According to r2SCAN+U, tetragonal Cr2VO6 in P4_2/mnm, No. 136 has a bulk modulus of 236 GPa.